DFT results

Within r2SCAN+rVV10, K2UI8 (space group C2/m) is found to have a zz component of the K electric-field-gradient tensor in its principal axis system of 0.99 ×10²¹ V/m², an EFG asymmetry parameter η at the K site of 0.18, a modulus of the potassium nuclear quadrupole coupling e²Qq/h of 1.45 MHz and a highest-frequency K NQR line of 0.728 MHz.
Co2P5O16 (space group P2/c) was studied in r2SCAN+U shifted to the HSE06 gap, where its refractive index at 589 nm at 24° to the c axis equals 0.57, its b-axis refractive index at 589 nm equals 1.51 and its principal refractive index at 589 nm (25° from a) equals 1.81.
V4AuGaN2 (space group P-6m2) was studied in DFT-r2SCAN, where its modulus of the nitrogen nuclear quadrupole coupling e²Qq/h equals 0.045 MHz and its highest-frequency N NQR line equals 0.034 MHz.
KAg2SbS3 (space group P-1) was studied in DFT-r2SCAN, where its minimum Sb–S interatomic distance equals 2.43 Å, its minimum Ag–S interatomic distance equals 2.51 Å and its minimum K–S interatomic distance equals 3.17 Å.
Lu3Mg2VS8 (space group R-3m) was studied in r2SCAN shifted to the HSE06 gap, where its n(0) equals 2.28, its high-frequency dielectric constant equals 5.18, its refractive index at 589 nm equals 2.42, its birefringence in the long-wavelength limit equals 0.071, its Δn at 589 nm equals 0.157 and its direct absorption onset at α = 1 μm⁻¹ equals 2.36 eV.
The (011) facet of CoNi2 (space group Immm) (terminated by half a plane of Co over Ni) was studied in DFT-r2SCAN, where its sphere-integrated magnetic moment of the topmost cobalt atoms equals 2.10 μB and its sphere-integrated magnetic moment of the topmost nickel atoms equals 0.84 μB.
Within DFT-r2SCAN, SrSeO4 (space group Cmcm) (at 300 K) is found to have a third-order anharmonic force in classically sampled thermal configurations as a percent of the harmonic force of 16.
Within DFT-r2SCAN, Cu3Si2 (space group R-3m) (remark: metallic, and in good metals electrons carry most of the heat) is found to have a ratio of bulk to shear moduli (K/G) of 2.64, a speed of sound (longitudinal) of 5.63 km/s, a speed of sound (transverse waves) of 2.82 km/s, an average speed of sound of 3.16 km/s, a Θ_D of 409 K and a minimum lattice contribution to the thermal conductivity of 1.2 W m-1 K-1.
K3NaZr2Te6 (space group C2/m) was studied in r2SCAN+rVV10, where its elastic stiffness constant C11 equals 55.1 GPa, its elastic stiffness constant C12 equals 15.8 GPa, its elastic stiffness constant C13 equals 17.5 GPa, its elastic stiffness constant C22 equals 54.7 GPa, its elastic stiffness constant C23 equals 18.2 GPa and its elastic stiffness constant C33 equals 49.4 GPa.
Ag2ZrAl (space group Fm-3m) was studied in DFT-r2SCAN, where its elastic stiffness constant C11 equals 134 GPa, its elastic stiffness constant C12 equals 120 GPa and its elastic stiffness constant C44 equals 59.2 GPa.
Within DFT-r2SCAN, SrAuO2 (space group C2/m) is found to have a ρ_calc of 8.31 g/cm^3, a signed distance to the hull of all other phases (positive above) of 49 meV per atom and a cohesive energy of the solid of 4.41 eV/atom.
The (10-11) facet of Sc6MoO12 (space group R-3) (terminated by 2 O over Sc, from the bulk band edges) was studied in DFT-r2SCAN, where its E_vac − E_VBM equals 7.16 eV.
Within r2SCAN+rVV10, FrCuCmS3 (space group Cmcm) is found to have a ΔH_f of -1.43 eV/atom.
The (01-12) surface of Ca3Ni7B2 (space group R-3m) (ending in half a plane of Ca over Ni and, on the other side, ending in half a plane of Ca over B) was studied in DFT-r2SCAN, where its mean E_surf equals 1.68 J/m² and its isotropic part of the mean tensile surface stress equals 1.2 N/m.
Within r2SCAN+rVV10, LaErTe3 (space group Cmcm) is found to have a 5d-projected electron count per La site in the occupied bands of 1.9, a 4f-projected electron count per La site in the occupied bands of 0.2, an occupied La 4f band centre relative to the VBM of -1.74 eV, a 5d-projected electron count per Er site in the occupied bands of 1.9, a 5s-projected electron count per Te site in the occupied bands of 1.7 and an occupied Te 5s band centre relative to the VBM of -10.83 eV.
C10H10MnN8O6 (space group P-1) was studied in r2SCAN+rVV10, where its highest lattice vibrational frequency equals 3465 cm^-1, its zone-center wavenumber ν_LO of the highest longitudinal mode equals 3465 cm^-1, its average phonon frequency ⟨ω⟩ equals 1001 cm^-1, its equivalent Debye temperature for the first phonon frequency moment equals 1921 K, its largest phonon DOS gap equals 1198 cm^-1 and its zero-point energy equals 186.2 meV per atom.
TaTiSe4 (space group P2/m) was studied in rev-vdW-DF2, where its average volume per atom equals 21.7 Å^3/atom.
Within DFT-r2SCAN, Mo13Mn3 (space group Amm2) is found to have an average volume per atom of 15.3 Å^3/atom.
Within DFT-r2SCAN, YPtCrO6 (space group P-31c) is found to have a 2p-projected electron count per O site in the occupied bands of 4.8 and an occupied O 2p band centre relative to E_F of -3.67 eV.
Within PET-OMAD-S+D3(BJ) (machine-learned potential), Li2CdSiTe4 (space group I-42m) is found to have a wavenumber of the lowest-lying optical phonon at the Brillouin zone centre (negative if imaginary) of 34.38 cm^-1.
BaSr3Ca2 (space group Cmcm) was studied in DFT-r2SCAN, where its average volume per atom equals 53.2 Å^3/atom.
Within DFT-r2SCAN, LaCe2RhPd2Pb3 (space group Amm2) is found to have a Fermi-level density of states of 0.53 per eV per atom.
La3Sn (space group Pm-3m) was studied in r2SCAN+rVV10, where its calculated electronic band gap equals 0.00 eV.
MgZrRuRh (space group P-43m) was studied in DFT-PBEsol, where its average volume per atom equals 15.9 Å^3/atom.